Simulation summary

compound, space group, method, remark, highest polar LO phonon frequency [cm⁻¹]
BaSrMgAsP, Cmc21, r²SCAN and r²SCAN+rVV10, -, 342
CrO₂F₂, #14, r²SCAN and r²SCAN+rVV10, -, 1113
ZnGa₂GeN₄, #121, r²SCAN, -, 785
lithium dysprosium oxide (LiDyO₂), #62, r²SCAN, -, 708
monoclinic K₂TeBr₆, -, r²SCAN and r²SCAN+rVV10, -, 223
calcium phosphide (CaP), #189, r²SCAN, -, 332
CuCr3O8, C2/m, r²SCAN+U and PBEsol+U, -, 960
strontium platinum titanium oxide (Sr₂PtTiO₆), #87, r²SCAN, has imaginary modes, 767
strontium nickel iridium oxide (Sr₂NiIrO₆), #1, r²SCAN+U and PBEsol+U, -, 758
ordered SrTe₀.₂Se₀.₈, #87, r²SCAN and r²SCAN+rVV10, -, 200
BaSrZnAs2, Cmc21, r²SCAN and r²SCAN+rVV10, -, 209
Cd2TeS, I-42d, r²SCAN and r²SCAN+rVV10, -, 288
cesium rhenium oxide (Cs₃ReO₅), #63, r²SCAN, -, 877
BiInF6, R-3, r²SCAN, -, 541
lutetium molybdenum oxide (Lu₂Mo₃O₁₂), #15, r²SCAN, -, 959
calcium aluminum chromium oxide (Ca₂AlCrO₅), #46, r²SCAN+U and HSE06, -, 902
strontium palladium fluoride (SrPd₂F₈), #12, r²SCAN and HSE06, -, 658
calcium chromium oxide (CaCr₂O₇), #4, r²SCAN, -, 1077
hafnium chloride (HfCl₄), #13, r²SCAN and r²SCAN+rVV10, -, 399
calcium zirconium oxide (Ca₂Zr₃O₈), #12, r²SCAN, -, 687
copper scandium gallium oxide (Cu₂ScGaO₄), #164, r²SCAN, -, 762
barium cerium platinum oxide (Ba₂CePtO₆), #225, r²SCAN, -, 683
delafossite KCeS₂, -, r²SCAN+rVV10 and HSE06, -, 298
LiNbO3-type ZnGeO₃, #161, r²SCAN, -, 745